Calculated properties

Nb5GaB2 (I4/mcm) | r2SCAN | unit-cell volume 464.3 Å³ | number of atoms in the cell 32 | volume per atom 14.51 Å³
Rb2Fe3ZrF12 (C2/m) | PBE+U | volume of the conventional unit cell (36 atoms) 648.4 Å³
Na6CdSn2 (P-62m) | r2SCAN | cell volume V 249.3 Å³ | number of formula units Z 1 | volume per atom 27.70 Å³
CaTlSbCl6 (P312) | PET-OMAD-S (machine-learned potential) | unit cell volume 284.5 Å³ | number of formula units Z 1
Pd3Cu2Au3 (Immm) | r2SCAN | unit cell volume (Z = 2) 240.0 Å³
copper diselenite (CuSe2O5) (C2/c) | r2SCAN+D3(BJ) (remark: not the ground state) | conventional cell volume 437.7 Å³ | number of formula units Z 4
hcp zinc | r2SCAN | conventional cell volume (2 atoms) 28.19 Å³
AuSn (I4/mmm) | PBEsol | unit-cell volume 89.95 Å³ | number of atoms in the cell 4
Ca4SnS5 (C2/m) | r2SCAN | unit cell volume (Z = 2) 471.6 Å³
Pb4SSeTe2 (C2/m) | GFN1-xTB (tight binding) | unit-cell volume (16 atoms) 433.2 Å³
ZrTa2NiSi4 (Pm) | r2SCAN | volume of the unit cell (8 atoms) 125.0 Å³
Ti2SnH3 (P4/nmm) | r2SCAN | cell volume V (Z = 2) 135.4 Å³
cesium manganese bromide (CsMnBr3) (P6_3/mmc) | r2SCAN+U+rVV10 | unit cell volume (Z = 2) 319.2 Å³
Ti2N2O (C2/m) | MACE-MPA-0 (machine-learned potential) | unit cell volume (Z = 4) 221.6 Å³ | volume per atom 11.08 Å³
Li2MgCdTe2Br2 (Pmc21) | r2SCAN | conventional cell volume 487.5 Å³ | number of atoms in the cell 16 | volume per atom 30.47 Å³
Cu2Ag2Sn (P4/m) | r2SCAN+rVV10 | unit cell volume 157.7 Å³ | number of formula units Z 2
WC-type vanadium nitride (P-6m2) | PBEsol | cell volume V (2 atoms) 16.71 Å³
matlockite-type BaFI (P4/nmm) | PET-OMat-S (machine-learned potential) | cell volume (Z = 2) 183.4 Å³ | volume per atom 30.57 Å³
BaSrCaFeO6 (F-43m) | r2SCAN | volume of the conventional unit cell 539.4 Å³ | number of formula units Z 4 | volume per atom 13.49 Å³
MgHfN2 (I41/amd) | HSEsol | cell volume (16 atoms) 175.2 Å³
Li2MgH4 (I4/mmm) | r2SCAN-L | volume of the conventional unit cell 141.5 Å³ | number of atoms in the cell 14
NaAgAl2Cl8 (I-4) | r2SCAN+rVV10 | unit-cell volume 568.8 Å³ | number of formula units Z 2
SrGeV2O8 (C2/m) | PET-OMat-S (machine-learned potential) | unit cell volume (24 atoms) 349.6 Å³
silver aluminate (AgAlO2) (R3m) | PBEsol | volume of the conventional unit cell (hexagonal axes, Z = 3) 147.8 Å³